Computed values

DFT-r2SCAN gives hexagonal Hf3W2Ge3C (space group P6_3/mcm) a mass density of 13.51 g cm⁻³, a signed distance to the hull of all other phases (positive above) of 0 meV per atom, a cohesive energy (E_coh) of 6.63 eV/atom and a density of states at the Fermi level of 0.46 per eV per atom.
DFT-r2SCAN gives RbGa7 (space group R-3m) a mass density of 5.30 g cm⁻³, a signed distance to the hull of all other phases (positive above) of -37 meV per atom, a cohesive energy (E_coh) of 2.73 eV/atom and a density of states at the Fermi level of 0.20 per eV per atom.
DFT-r2SCAN predicts that rhombohedral Li3PtH6 (space group R-3c) has a cell volume per atom of 9.0 Å³ per atom.
RPBE predicts that CdAs2 (space group I4122) has a cell volume per atom of 27.5 Å³ per atom.